DFT results

Within r2SCAN+rVV10, RbCu2BrCl2 (P2_1/m) is found to have a cell volume of 289.0 Å³ and a number of formula units Z of 2.
Nb5IrRh4 (P4/mmm) was studied in PET-OMAD-S (machine-learned potential), where its unit-cell volume (10 atoms) equals 153.6 Å³.
ScLuO3 (P21/m) was studied in r²SCAN, where its volume of the conventional unit cell equals 119.8 Å³ and its number of atoms in the cell equals 10.
Within SevenNet-l3i5 (machine-learned potential), UNi2Si2 (I4/mmm) is found to have a unit cell volume (10 atoms) of 147.2 Å³.